Computed values

Formula, Symmetry, Method, Remark, Result
La3Rh4Al2, "C2/m, No. 12", r2SCAN meta-GGA, -, elastic tensor component C11 120 GPa; elastic tensor component C12 79.1 GPa; elastic tensor component C13 82.8 GPa; elastic tensor component C22 144 GPa; elastic tensor component C23 78.8 GPa; elastic tensor component C33 126 GPa
PdSb2O6, P321, r2SCAN meta-GGA, -, volume 12 Å³ per atom
BeCd3S2Te2, Cm, DFT (PBEsol), doubtful, ε(0) 14
RbTlSnF6, "P-31c, No. 163", r2SCAN meta-GGA, -, volume 19 Å³ per atom